DFT results

At the r2SCAN+rVV10 level, BaPdZrSe3 (space group P21/m) shows a L* value of 65, a color coordinate a* of -1, a b* value of 3 and a CIELAB chroma of 3.
At the r²SCAN level, MnRuAl2 (space group P4/mmm) shows a L* value of 77, a color coordinate a* of -2, a b* value of -1 and a CIELAB chroma of 3.
At the r²SCAN level, BaAg6As2 (space group P4/mmm) shows a L* value of 73, a color coordinate a* of -4, a b* value of -1 and a CIELAB chroma of 4.
At the r²SCAN level, La2Ni2In3 (space group C2/m) shows a L* value of 79, a color coordinate a* of 1, a b* value of 4 and a CIELAB chroma of 4.
At the r²SCAN level, CaY2Zn6 (space group P6/mmm) shows a L* value of 83, a color coordinate a* of -2, a b* value of 20 and a CIELAB chroma of 20.
At the r²SCAN level, Mg4Zn (space group I4/m) shows a L* value of 96, a color coordinate a* of 0.00, a b* value of 0.00 and a CIELAB chroma of 0.00.
According to r²SCAN, La2YSn (space group P4/mmm) has a L* value of 81, a color coordinate a* of -3, a b* value of 12 and a CIELAB chroma of 12.
At the r²SCAN level, Mn3GeN (space group Pm-3m) shows a L* value of 77, a color coordinate a* of 1, a b* value of 4 and a CIELAB chroma of 4.
According to r²SCAN, NdRh2B2C (space group I4/mmm) has a L* value of 75, a color coordinate a* of 0.00, a b* value of -3 and a CIELAB chroma of 3.
At the r²SCAN level, TiRh4Zn2Si (space group P4/mmm) shows a L* value of 77, a color coordinate a* of -3, a b* value of -2 and a CIELAB chroma of 3.
According to r²SCAN, Ti2TaRh5 (space group Pbam) has a L* value of 79, a color coordinate a* of 1, a b* value of -1 and a CIELAB chroma of 2.
At the r²SCAN level, TaGa2Al (space group I4/mmm) shows a L* value of 76, a color coordinate a* of 4, a b* value of -6 and a CIELAB chroma of 7.